r2SCAN run on PtPdLaSi in P4/nmm finished: bandgap calculated with spin–orbit coupling (SOC) = 0.00 eV
r2SCAN run on InCo2Hf2 in P4/mbm finished: bandgap calculated with spin–orbit coupling (SOC) = 0.00 eV
HSE06 run on AlPtCa2O6 in P21/c finished: bandgap calculated with spin–orbit coupling (SOC) = 0.00 eV
HSE06 run on Sn2Sc2Ba2O in I4/mmm finished: bandgap calculated with spin–orbit coupling (SOC) = 0.00 eV
dielectric-dependent hybrid r2SCAN run on AlAs in F-43m finished: calculated band gap Eg with spin–orbit coupling (SOC) = 2.27 eV; vs observed: band gap = 2.13 eV (zincblende, 300 K, indirect)
r2SCAN run on Co9HfY2 in R-3m finished: bandgap calculated with spin–orbit coupling (SOC) = 0.00 eV
HSE06 run on BiV0.75As0.25O4 in I41/a, random alloy finished: bandgap calculated with spin–orbit coupling (SOC) = 3.36 eV, calculated Eg (direct) = 3.55 eV, calculated bowing parameter b of the energy gap = 0.81 eV, optical bowing coefficient including spin–orbit interaction = 0.34 eV
HSE06 run on Ca2LaYTe4 in P2/m finished: bandgap calculated with spin–orbit coupling (SOC) = 0.00 eV
r2SCAN run on NbV3W in C2/m finished: bandgap calculated with spin–orbit coupling (SOC) = 0.00 eV
r2SCAN+rVV10 run on Cs4Y3NpTe8 in R-3m finished: bandgap calculated with spin–orbit coupling (SOC) = 0.66 eV
HSE06 run on platinum sesquioxide in Cmmm finished: bandgap calculated with spin–orbit coupling (SOC) = 0.00 eV
r2SCAN run on Al9Pt2Y3 in Immm finished: bandgap calculated with spin–orbit coupling (SOC) = 0.00 eV
HSE06 run on BeTe0.923S0.077 in F-43m, random mixed crystal finished: bandgap calculated with spin–orbit coupling (SOC) = 2.41 eV, calculated bowing parameter b of the energy gap = 1.77 eV
r2SCAN run on Ir2CrNb in P4/mmm finished: bandgap calculated with spin–orbit coupling (SOC) = 0.00 eV
r2SCAN+rVV10 run on VS4At in P-1 finished: bandgap calculated with spin–orbit coupling (SOC) = 0.00 eV
r2SCAN run on Pt6Rh2Co in C2/m finished: bandgap calculated with spin–orbit coupling (SOC) = 0.00 eV
HSE06 run on Cu2CdSi0.25Ge0.75S4 in Pmn21, random mixed crystal finished: bandgap calculated with spin–orbit coupling (SOC) = 1.81 eV, calculated bowing parameter b of the energy gap = 0.13 eV
HSE06 run on Y0.75Bi0.25VO4 in I41/amd, random alloy finished: bandgap calculated with spin–orbit coupling (SOC) = 4.13 eV
HSE06 run on Sc2TeS in P63/mmc finished: bandgap calculated with spin–orbit coupling (SOC) = 0.00 eV
HSE06 run on SbTeSe3 in P21/m finished: bandgap calculated with spin–orbit coupling (SOC) = 0.00 eV
r2SCAN+rVV10 run on SnTe5 in P2/m finished: bandgap calculated with spin–orbit coupling (SOC) = 0.00 eV
r2SCAN run on Bi2NbZr6 in P-62m finished: bandgap calculated with spin–orbit coupling (SOC) = 0.00 eV
r2SCAN run on V2Ta2C3 in C2/m finished: bandgap calculated with spin–orbit coupling (SOC) = 0.00 eV
HSE06 run on Sn2Ba6NF in Fm-3m finished: bandgap calculated with spin–orbit coupling (SOC) = 0.00 eV